DFT results

r2SCAN-L predicts that scheelite-type LuVO$_4$ has a cell volume (24 atoms) of 274.4 Å³.
MACE-MPA-0 (machine-learned potential) predicts that ZnSnP$_2$ (R3m, no. 160) has a cell volume (hexagonal axes) of 277.5 Å³ and a number of formula units Z of 3.
DFT (r2SCAN) gives TlF (Pm-3m) a volume of the conventional unit cell (Z = 1) of 37.88 Å³.
DFT (r2SCAN) predicts that Pd$_4$Pt$_4$Zn (I4/mmm, no. 139) has a conventional cell volume of 268.2 Å³ and a number of atoms in the cell of 18.